First-principles data

1. montroydite (HgO) [Pnma]: rev-vdW-DF2 (remark: doubtful) unit cell volume (8 atoms) 133.3 Å³
2. Ag2ZnSiS2Se2 [C2]: r2SCAN cell volume 356.9 Å³, number of atoms in the cell 16